crystal; system; theory; migration barrier within the (0 0 1) plane [eV]; highest TS energy among impurity hops [eV]
gallium nitride GaN; diffusion of the Y_Ga-V_Ga complex, triply negative; HSE06; 2.51; 0.36